compound; space group; theory; remark; result
monoclinic Sr₂MnReO₆; C2/m, No. 12; r2SCAN+U; -; unit cell volume (Z = 2) 255.4 Å³
orthorhombic Ba₂In₂Se₅; Pbca, No. 61; vdW-DF3-opt2; -; unit cell volume (Z = 8) 2197 Å³
tetragonal PtS; P4₂/m, No. 84; DFT-r2SCAN; -; "unit cell volume 275.2 Å³; number of atoms in the cell 16; volume per atom 17.20 Å³"
AuAs3O8; C2/m; DFT-PBEsol; doubtful: two programs disagree under PBEsol; "unit cell volume 349.4 Å³; number of formula units Z 2"